r2SCAN run on wurtzite ZnS (space group P63mc) finished: mean static relative permittivity εs = 8.4, average polar phonon energy = 43 meV, mean phonon frequency = 27 meV; vs measured: ZnS (sphalerite, F-43m): static permittivity 8.3 (at 10^12 Hz)
r2SCAN run on chalcopyrite-type zinc tin phosphide finished: mean static relative permittivity εs = 12.8, average polar phonon energy = 42 meV, mean phonon frequency = 27 meV; vs measured: static permittivity 10 (chalcopyrite, 300 K)
r2SCAN run on GaAlO3 (space group R32) finished: mean static relative permittivity εs = 11.8, average polar phonon energy = 90 meV, mean phonon frequency = 55 meV
r2SCAN run on Hf7ZrO16 (space group P1) finished: mean static relative permittivity εs = 21.5, average polar phonon energy = 77 meV, mean phonon frequency = 46 meV